Q: What does r2SCAN with HSE06 band edges give for N_Ge in ordered Ge0.1875Si0.8125 (#1) (Wyck. 1a, frac. coords. 0 0 0)?
A: The no. of unpaired electrons for defect charge +1 is 0.00, the no. of unpaired electrons for defect charge 0 is 1 and the no. of unpaired electrons for defect charge -1 is 0.00.

Q: What does r2SCAN with HSE06 band edges give for Nb on Hf's site in CaHfTi2O7 (P-1) (site 2i at 0.5 0.76 0.97)?
A: The no. of unpaired electrons for defect charge +1 is 0.00 and the no. of unpaired electrons for defect charge 0 is 1.

Q: What does r2SCAN with HSE06 band edges give for Sb_Sn in BiO6SbSn (#149)?
A: The no. of unpaired electrons for defect charge +1 is 0.00, the no. of unpaired electrons for defect charge 0 is 1 and the no. of unpaired electrons for defect charge -1 is 0.00.

Task: estimate the r2SCAN+rVV10 with HSE06 band edges result for F_O in F2OPt (#29).
Answer: no. of unpaired electrons for defect charge +1 0.00 and no. of unpaired electrons for defect charge 0 1